Simulation summary

| Compound | Space group | Case | observed | Method | Remark | Result |
|---|---|---|---|---|---|---|
| vanadium(IV) sulfide (VS₂) | P4₂/mnm, #136 | - | - | PBEsol | - | density of states within about 0.2 eV of the Fermi energy 0.813 states/eV per atom |
| Ag | Im-3m | +2.4% uniaxial strain along [001] | - | PBEsol | - | density of states within about 0.2 eV of the Fermi energy 0.276 states/eV per atom; mean Fermi velocity ⟨v_F⟩ 13.80 10⁵ m/s; uniaxial stress (tension positive) -1.563 GPa |
| PtAu3 | P4/mmm | - | - | PBEsol | - | density of states within about 0.2 eV of the Fermi energy 0.400 states/eV per atom; mean Fermi velocity ⟨v_F⟩ 8.330 10⁵ m/s |
| NiAu₂Zn | Pmmm, #47 | - | - | vdW-DF2 | - | density of states within about 0.2 eV of the Fermi energy 0.617 states/eV per atom; mean Fermi velocity ⟨v_F⟩ 5.197 10⁵ m/s |
| CaAgAs | I41md | - | - | MS-PBEl | - | density of states within about 0.2 eV of the Fermi energy 0.247 states/eV per atom; ΔE (vs. P63mc phase) 81.94 meV atom⁻¹ |
| Ti6Ir5 | Cmmm | (010) surface, 12.7 Å film | - | r2SCAN | - | density of states within about 0.2 eV of the Fermi energy 0.698 states/eV per atom |
| VMo | - | (001) film, about 12 Å thick ({100} on the underlying cubic axes), with Cr for the outermost Mo | - | PBEsol | doubtful | density of states within about 0.2 eV of the Fermi energy 0.966 states/eV per atom; DOS spin polarization near E_F 20.30 %; maximum site-projected spin moment 2.022 μ_B |
| molybdenum diphosphide (MoP₂) | C2/m, #12 | - | - | PBEsol | - | density of states within about 0.2 eV of the Fermi energy 0.223 states/eV per atom |
| TaCo | Pm3̄m, #221 | biaxial ε_∥ = -3%, (001) plane | - | PBEsol | not the ground state; doubtful | density of states within about 0.2 eV of the Fermi energy 1.308 states/eV per atom; magnetocrystalline anisotropy energy E_MCA (positive favors an easy axis) 0.392 meV atom⁻¹; magnetocrystalline anisotropy constant K (K > 0 for an easy axis) 4.492 MJ/m³; E(ε) − E(0) -8.930 meV atom⁻¹ |
| CoCu₂In₄ | R3̄m, #166 | - | - | HSE06 | - | density of states within about 0.2 eV of the Fermi energy 0.309 states/eV per atom; DOS spin polarization near E_F 13.75 %; maximum site-projected spin moment 1.895 μ_B |
| HfIrSi5 | P4/mmm | on the lattice of HfIrGa5 | - | HSE06 | - | density of states within about 0.2 eV of the Fermi energy 0.540 states/eV per atom |
| PdAg₄Sn(010) | C2/m, #12 | 8.5 Å thick film | - | r2SCAN | - | density of states within about 0.2 eV of the Fermi energy 0.286 states/eV per atom |
| LaCrAs₂(112̄0) | R3̄m, #166 | 4.0 Å thick film | - | GAM | - | density of states within about 0.2 eV of the Fermi energy 0.636 states/eV per atom; DOS spin polarization near E_F 97.05 %; maximum site-projected spin moment 3.373 μ_B |
| Fe₃Ga | Immm, #71 | - | Fe3Ga (Fm-3m): ordered moment = 1.5 μB (for Fe, 298 K, site A) | r2SCAN | - | density of states within about 0.2 eV of the Fermi energy 0.480 states/eV per atom; mean Fermi velocity ⟨v_F⟩ 4.683 10⁵ m/s; DOS spin polarization near E_F -35.41 %; maximum site-projected spin moment 2.677 μ_B |
| Nb₂Pd(100) | Fmmm, #69 | 5.4 Å thick film | - | PBEsol | - | density of states within about 0.2 eV of the Fermi energy 0.886 states/eV per atom |
| Sc₃Au₂Zn₂In₂ | Cm, #8 | - | - | PBEsol | - | density of states within about 0.2 eV of the Fermi energy 0.647 states/eV per atom; Hill shear modulus 44.86 GPa; VRH Young's modulus 116.2 GPa; polycrystalline Poisson's ratio ν (Hill average) 0.295; longitudinal sound velocity v_l (polycrystalline) 4.205 km/s; polycrystalline shear wave velocity 2.267 km/s |